First-principles data

[PET-MAD-S 1.6 (machine-learned potential)] zinc-blende Si0.5Ge0.5 [F-43m, No. 216], ε_biax = -1.2% in the (110) plane: lowest ω_opt(Γ) (< 0 if imaginary) = 414.7 1/cm, orientation-averaged phonon thermal conductivity at room temperature = 132.1 W/m·K, average lattice thermal conductivity of the isotopically pure crystal at room temperature = 186.5 W/m·K